formula; symmetry; case; method; remark; result
La2Pd4AlSi3; No. 115; -; r2SCAN; -; "width of the photon-energy range with hyperbolic dispersion 0.00 eV; average interband contribution to Im(ε) in the 800–2500 nm range 32"
CuZnPtO4; No. 74; -; r2SCAN+U; -; formation energy -1.06 eV/atom
InSnSb; No. 186; -; HSE06; without LO-TO splitting; top zone-centre optical mode 139 cm^-1
C4H5Br3O3; No. 2; 6 GPa; N12-SX; -; calculated minimum vertical band gap 4.620 eV
Ba6Ga3O; No. 4; -; r2SCAN; -; "5p-projected electron count per Ba site in the occupied bands 5.9; mean energy of the filled barium 5p states measured from the Fermi level -14.23 eV; 4s-projected electron count per Ga site in the occupied bands 1.6; mean energy of the filled gallium 4s states measured from the Fermi level -5.53 eV; 4p-projected electron count per Ga site in the occupied bands 3.0; mean energy of the filled gallium 4p states measured from the Fermi level -0.88 eV"
SrRuAsO6; No. 162; randomly mixed alloy; r2SCAN; -; V/N 13.2 Å^3/atom
Cs2NbI4Cl2; No. 139; -; r2SCAN+rVV10; -; "electric field gradient Vzz at Cl 4.77 ×10²¹ V/m²; Cl-site field-gradient asymmetry parameter 0.00; absolute value of eQV_zz/h at the chlorine nucleus 9.41 MHz; highest ν_NQR(Cl) 4.71 MHz"
Mg4ZnTa3N8; No. 166; -; r2SCAN; -; "N(EF) with SOC 0.17 per eV per atom; cohesive energy with SOC 5.46 eV/atom"